Calculated properties

| Crystal | Symmetry | Theory | Result |
|---|---|---|---|
| trigonal ZnSr3Sb2O9 | No. 164 | DFT-HSE06 | conventional cell volume (Z = 1) 193.1 Å³ |
| 1T-vanadium(IV) selenide | No. 164 | DFT-PBEsol | conventional cell volume (Z = 1) 57.42 Å³ |
| RhIr2Mg3 | P4/mmm | MS-B86bl | conventional cell volume (Z = 1) 89.45 Å³ |
| tetragonal mercury manganese gallium telluride Hg4MnGa2Te8 | No. 119 | r2SCAN+rVV10 | conventional cell volume (Z = 2) 978.0 Å³ |
| tetragonal strontium lanthanum tin oxide Sr2LaSnO | No. 123 | PBEsol+U | conventional cell volume 128.3 Å³; number of formula units Z 1 |
| Sc8CP3Se4 | R-3m | DFT-r2SCAN | conventional cell volume (hexagonal axes, 48 atoms) 902.9 Å³ |
| cubic intermetallic Sc2CuGa | No. 225 | DFT-r2SCAN | conventional cell volume 286.4 Å³; number of formula units Z 4 |
| tetragonal copper indium oxide Cu2InO4 | No. 88 | r2SCAN+U+rVV10 | conventional cell volume 286.2 Å³; number of formula units Z 4 |
| B2 RhMn | - | DFT (LDA) | conventional cell volume 25.77 Å³; number of atoms in the cell 2 |
| orthorhombic aluminum oxide chloride | No. 59 | rev-vdW-DF2 | conventional cell volume (Z = 2) 89.55 Å³ |
| rhombohedral intermetallic MoIr | No. 166 | RPBE | conventional cell volume (hexagonal axes) 91.13 Å³; number of atoms in the cell 6; volume per atom 15.19 Å³ |
| monoclinic platinum palladium cobalt germanide PtPdCo2Ge4 | No. 6 | DFT-PBE | conventional cell volume 120.2 Å³; number of atoms in the cell 8 |